We ran r2SCAN+rVV10 on BAsO3 [P21/c] and found that its effective mass of electrons is 1.20 m0.

When BaCr(AsO₄)₂ [C2/m, No. 12] is calculated with r2SCAN+U, the average atomic basin volume of barium from Bader analysis is 25.1 Å3, the average atomic basin volume of chromium from Bader analysis is 6.7 Å3, the average atomic basin volume of arsenic from Bader analysis is 7.9 Å3 and the average atomic basin volume of oxygen from Bader analysis is 15.1 Å3.

We ran HSE06 hybrid DFT on MgCd3Te4 [Pmm2] and found that its computed largest spacing between adjacent energy levels near the Fermi level is 1.915 eV and its computed HOMO-LUMO gap is 1.915 eV.

When ordered WSe₀.₅S₁.₅ [P-6m2, No. 187] is calculated with r2SCAN+rVV10, the highest phonon frequency ω_max is 437 cm⁻¹, the first moment of the normalized phonon density of states is 260 cm⁻¹, the ΘD from the first moment of the phonon DOS is 499 K, the maximum phonon gap width Δω_max is 0 cm⁻¹, the zero-point vibrational energy is 48.3 meV/atom and the cv at 298 K is 0.238 J/(g K).

We ran r2SCAN+rVV10 on C₁₅H₁₈N₂O₃ [P2₁, No. 4] and found that its per-atom electron population of the occupied C(2p) states is 2.7, its C 2p-band center vs. VBM (occupied states) is -5.15 eV, its per-atom electron population of the occupied H(1s) states is 0.6, its H 1s-band center vs. VBM (occupied states) is -5.78 eV, its per-atom electron population of the occupied O(2p) states is 4.7 and its O 2p-band center vs. VBM (occupied states) is -4.52 eV.

We ran r2SCAN meta-GGA on CaSe₂ [I4/mcm, No. 140] and found that its one-dimensional rms displacement of Ca atoms at 298 K is 0.105 Å and its one-dimensional rms displacement of Se atoms at 298 K is 0.101 Å.

When TaRhPt2 [I4/mmm] is calculated with r2SCAN meta-GGA, the interband ε2 at 0.5 eV is 63, the interband ε2 at 0.75 eV is 37, the interband ε2 at 1 eV is 31, the interband ε2 at 1.25 eV is 32, the interband ε2 at 1.5 eV is 27 and the interband ε2 at 2 eV is 18.

We ran r2SCAN meta-GGA on Ti2AuZn2 [P4/mbm] and found that its Ti 3d partial density of states at the Fermi level per eV per Ti atom is 1.27, its Au 5d partial density of states at the Fermi level per eV per Au atom is 0.11 and its Zn 3d partial density of states at the Fermi level per eV per Zn atom is 0.020.

We ran r2SCAN + spin-orbit coupling on negative charge carriers (e⁻) in BaYCuTe₂S [Cmcm, No. 63] (remark: The undoped crystal's own electrons and holes change the coefficient by 10 μV/K or more up to 10¹⁸ per cm³ at 900 K, and the second set's often at heavier doping and lower temperature too. Those values hang on the gap, and on giving electrons and holes the same relaxation time. r2SCAN usually makes a gap too narrow. HSE06 gives these bands a gap of 1.06 eV) and found that its thermoelectric power at 300 K and a carrier density of 1e+18 cm⁻³ is -398 uV/K, its thermoelectric power at 300 K and a carrier density of 1e+19 cm⁻³ is -208 uV/K and its thermoelectric power at 300 K and a carrier density of 1e+20 cm⁻³ is -67 uV/K.

When Fe₂PdS₄ [P2/c, No. 13] is calculated with r2SCAN+rVV10, the ρ_calc is 3.94 g/cm³, the decomposition energy ΔEd (compound minus competing phases) is 116 meV/atom, the cohesive energy is 4.22 eV per atom and the total DOS at the Fermi energy is 0.17 per eV per atom.

We ran r2SCAN+U on Li₄Ni₃V₂Sb₃O₁₆ [Cm, No. 8] and found that its G is 61 GPa and its modulus of elasticity in tension is 157 GPa.

We ran r2SCAN+rVV10 on Sr₆RhN [C2/m, No. 12] and found that its magnetic polarization J is 0.007 T and its spin polarization ratio at the Fermi level is 10 %.

When the (10-11) surface plane of Zr₂Nb₆Fe₁₁ [P-6m2, No. 187] is calculated with r2SCAN meta-GGA, the specific surface energy is 2.52 J m⁻².

We ran r2SCAN+U on Mg2Mn(PO4)2 [P21/c] and found that its energy above the convex hull is 4 meV/atom and its ρ_calc is 2.96 g/cm³.

When LaS2 [Pnma] is calculated with r2SCAN shifted to the HSE06 gap, the zero-frequency electronic refractive index is 2.70, the electronic contribution to the dielectric constant is 7.27, the refractive index at a wavelength of 589 nm is 2.93, the zero-frequency electronic birefringence Δn(0) is 0.239, the birefringence at 589 nm is 0.372 and the photon energy hν at the 1 per micron onset of direct absorption is 2.81 eV.

We ran r2SCAN meta-GGA on K₂Na₂Eu₄Ta₂O₁₃ [C2/c, No. 15] and found that its average partial charge on potassium by Bader partitioning is 0.85 e, its average partial charge on sodium by Bader partitioning is 0.87 e, its average partial charge on europium by Bader partitioning is 2.07 e, its average partial charge on tantalum by Bader partitioning is 2.83 e and its average partial charge on oxygen by Bader partitioning is -1.34 e.

We ran HSE06+BSE on C3H9ClSi [P21/m] and found that its lowest direct exciton binding energy is 1.555 eV, its EX (lowest bright state) is 6.099 eV and its n at 589 nm including e–h interaction is 1.668.

When LaMoF₆ [C2/m, No. 12] is calculated with r2SCAN+U, the net spin moment is 0.38 μB per atom.

When Cr at the Ga position (Cr_Ga) in SrGa₂Si₂O₈ [C2/c, No. 15] (Wyck. 8f, x/a = 0.13, y/b = 0.07, z/c = 0.88) is calculated with HSE06 hybrid DFT, the transition level ε(+/2+) measured from the VBM is 0.56 eV, the transition level ε(+/2+) measured down from the CBM is 5.30 eV, the transition level ε(0/+) measured from the VBM is 2.88 eV, the transition level ε(0/+) measured down from the CBM is 2.98 eV, the transition level ε(-/0) measured from the VBM is 4.56 eV and the transition level ε(-/0) measured down from the CBM is 1.30 eV.

When an isolated sheet of AlSe is calculated with r2SCAN meta-GGA, the CBM depth below vacuum is 3.75 eV.

When HgGaBr4 [P-1] is calculated with rVV10 (remark: without LO-TO splitting), the highest Γ-point phonon frequency is 272 cm⁻¹.

We ran r2SCAN+rVV10 on HfB₁₂(111)/CaMg₂N₂(0001) and found that its shortest interatomic distance across the interface is 1.33 Å and its interface dipole potential is 3.26 eV.

When CaAg2Bi2 [Cmcm] is calculated with r2SCAN+rVV10, the Fermi-level density of states g(EF) in the presence of SOC is 0.37 per eV per atom.

We ran r2SCAN meta-GGA on Ba₂Pd₅Au₅ [Pmmm, No. 47] (remark: metallic, and in good metals electrons carry most of the heat) and found that its bulk-to-shear modulus ratio is 2.42, its longitudinal acoustic velocity is 3.69 km/s, its transverse sound velocity is 1.91 km/s, its average sound velocity is 2.13 km/s, its characteristic Debye temperature Θ is 231 K and its minimum lattice thermal conductivity is 0.55 W/mK.